## LaB2O4Cl in P-1, holes
r2SCAN + SOC results
600 K Seebeck coefficient when doped to 1e+18 carriers per cubic centimeter: 736 uV/K
600 K Seebeck coefficient when doped to 1e+19 carriers per cubic centimeter: 538 uV/K
600 K Seebeck coefficient when doped to 1e+20 carriers per cubic centimeter: 339 uV/K
600 K Seebeck coefficient when doped to 1e+21 carriers per cubic centimeter: 140 uV/K